Fe4CoPdNi2 (space group I4/mmm)
functional: PET-OMat-S (machine-learned potential)
volume of the unit cell (16 atoms): 190.2 Å³

CuBe2GaTe4 (space group I-4)
functional: HSE06+D3
volume of the unit cell: 377.1 Å³
number of atoms in the cell: 16

ellisite (Tl3AsS3)
functional: r2SCAN
volume of the unit cell (hexagonal axes): 581.3 Å³
number of atoms in the cell: 21

HfZn3 (space group Pm-3m, No. 221)
functional: r2SCAN+rVV10
volume of the unit cell: 63.05 Å³
number of atoms in the cell: 4

Pb2HfTiO6 (space group P4mm, No. 99)
functional: PBEsol
volume of the unit cell: 131.8 Å³
number of atoms in the cell: 10

TaCo2Ga (space group P4/mmm)
functional: WC
volume of the unit cell: 51.77 Å³
number of formula units Z: 1

Ca2H3PO6 (space group P-62m, No. 189)
functional: r2SCAN
volume of the unit cell: 124.9 Å³
number of formula units Z: 1
volume per atom: 10.41 Å³

BrF4·2HF (space group Pc, No. 7)
functional: r2SCAN+rVV10
volume of the unit cell (18 atoms): 224.1 Å³

Ta4Pd (space group I4/m)
functional: r2SCAN
volume of the unit cell: 174.2 Å³
number of formula units Z: 2

Al4HfTiC5 (space group R3m, No. 160)
functional: MACE-MPA-0 (machine-learned potential)
volume of the unit cell (hexagonal axes): 381.0 Å³
number of formula units Z: 3

CaFeSi2O6 (space group C2/c)
functional: r2SCAN
volume of the unit cell (Z = 4): 448.8 Å³
volume per atom: 11.22 Å³

B2 TaRu (space group Pm-3m)
functional: revPBE
volume of the unit cell (Z = 1): 32.33 Å³
volume per atom: 16.17 Å³